Computed values

Mg2Cd2Hg2Te5S (space group C2); PBEsol; cell volume V 768.7 Å³; number of atoms in the cell 24; volume per atom 32.03 Å³
NbZr3N4 (space group R-3m); r2SCAN+rVV10; cell volume V (hexagonal axes, Z = 3) 279.2 Å³
LiCo2Sb3As3 (space group R-3); PBE; cell volume V (hexagonal axes, Z = 6) 1029 Å³
TlKRb2Br4 (space group P2/m); N12; cell volume V (8 atoms) 314.1 Å³
NbRu3N4 (space group Pm-3m); LDA (remark: doubtful); cell volume V (8 atoms) 77.60 Å³
Sc6ZnInC2 (space group P4/mmm); MACE-MPA-0 (machine-learned potential); cell volume V 183.3 Å³; number of atoms in the cell 10
HfGeTe (space group P4/nmm); r2SCAN+D4; cell volume V (Z = 2) 139.3 Å³; volume per atom 23.21 Å³
Al3RuHf2 (space group R-3m); PBE; cell volume V (hexagonal axes, Z = 3) 304.4 Å³
MgLaPd2Al (space group P4/nmm); PBEsol; cell volume V 201.9 Å³; number of atoms in the cell 10; volume per atom 20.19 Å³
Mo3WSe2Te6 (space group P3m1); rev-vdW-DF2; cell volume V 289.1 Å³; number of formula units Z 1; volume per atom 24.09 Å³
SbGaO3 (space group P4mm); MACE-MPA-0+D3(BJ) (machine-learned potential); cell volume V (5 atoms) 63.57 Å³; volume per atom 12.71 Å³
AlZnTa (space group P4122); r²SCAN; cell volume V 179.2 Å³; number of formula units Z 4
beta-wolfram; LDA; cell volume V 124.9 Å³; number of atoms in the cell 8; volume per atom 15.62 Å³
Cd2Si2As3N (space group C2); r²SCAN; cell volume V (Z = 2) 325.5 Å³
zinc metaborate (space group I-4); HSE06; cell volume V 116.1 Å³; number of formula units Z 2
NbB (space group Pnma); BEEF-vdW; cell volume V 91.86 Å³; number of atoms in the cell 8
In2Mn5C3 (space group R-3m); PBE; cell volume V (hexagonal axes, 30 atoms) 357.6 Å³; volume per atom 11.92 Å³
Al3Co2Sr (space group P6/mmm); AM05; cell volume V (6 atoms) 99.51 Å³
MnCuNaO4 (space group Imma); r2SCAN+U; cell volume V (Z = 4) 303.8 Å³
lithium indium ditelluride (space group R3m); optB88-vdW; cell volume V (hexagonal axes) 397.8 Å³; number of formula units Z 3
Ga2GeBi2 (space group C2/m); r2SCAN+rVV10; cell volume V 512.2 Å³; number of formula units Z 4
C4H4N6Te5 (space group P21/c); HSE06+D3; cell volume V (Z = 4) 1497 Å³
Ga3CuSc2 (space group Pmm2); BEEF-vdW; cell volume V 105.0 Å³; number of atoms in the cell 6; volume per atom 17.50 Å³
cubic lead titanium oxide; PBE+U; cell volume V (Z = 1) 62.74 Å³
CaCe2O4 (space group Fd-3m); BEEF-vdW; cell volume V 1029 Å³; number of formula units Z 8; volume per atom 18.37 Å³
Co2CuSe2 (space group P-4m2); r²SCAN; cell volume V 87.20 Å³; number of formula units Z 1
Ta2CoAl3 (space group R-3m); PBEsol; cell volume V (hexagonal axes, Z = 3) 259.1 Å³
Ir2LaB2N (space group Fmmm); HSE06; cell volume V (24 atoms) 303.3 Å³
NaBF4Ne (space group Pc); r²SCAN; cell volume V 206.1 Å³; number of formula units Z 2
Ru2LaNaO6 (space group I-42m); SevenNet-0 (machine-learned potential); cell volume V 240.2 Å³; number of formula units Z 2; volume per atom 12.01 Å³
HgSrBaSb2 (space group Cmc21); r²SCAN; cell volume V (20 atoms) 711.1 Å³
Sc3LiAl2 (space group P4/mmm); r²SCAN; cell volume V 119.8 Å³; number of atoms in the cell 6